DFT results

Compound, Method, Remark, Result
cubic thorium monophosphide (100)/orthorhombic La3TaO7(001) interface, r²SCAN+rVV10, this method failed a lab check: work of separation, interfacial work of separation 1.04 J/m2
orthorhombic Ca3AsN(100)/monoclinic hafnium triselenide (001) interface, r²SCAN+rVV10, -, interfacial work of separation 1.16 J/m2; shortest nearest-neighbor distance across the interface 2.99 Å
Fm-3m PtIn2(111) on I4/m Ga2Te5(100), r²SCAN+rVV10, this method failed a lab check: work of separation, interfacial work of separation 0.79 J/m2
trigonal magnesium iodide (01-11)/cubic iridium triphosphide (100) interface, r²SCAN+rVV10, -, interfacial work of separation 0.315 J/m2; shortest nearest-neighbor distance across the interface 2.63 Å; interface dipole -0.385 eV
P6/mmm YSi2(11-20) on Pnma MoO3(100), r²SCAN+rVV10, this method failed a lab check: work of separation, interfacial work of separation 2.29 J/m2
"cubic hafnium carbide (100)/tungsten(100) (Im-3m) interface, coincidence cell 2", r²SCAN+rVV10, -, interfacial work of separation 5.93 J/m2; shortest nearest-neighbor distance across the interface 2.11 Å; contact potential difference (CPD) -0.165 eV
Pmna PdP2O6(210) on P63/mmc BN(0001), r²SCAN+rVV10, -, interfacial work of separation 0.204 J/m2; shortest nearest-neighbor distance across the interface 2.62 Å; interface dipole 1.02 eV
lead(111) on an anti-rutile-structured dititanium nitride (111) substrate, r²SCAN+rVV10, -, interfacial work of separation 1.57 J/m2; adhesion work (no more than twice the surface energy of the metal) 0.93 J/m2; Young–Dupré contact angle 0 deg; interface spacing 2.44 Å